r2SCAN predicts that PbPa2O6 (No. 139) has a volume of 14.0 Å³/atom.

HSE06 gives K(O2)4 (No. 1) a magnitude of the largest O magnetic moment within atomic spheres of 0.55 Bohr magnetons.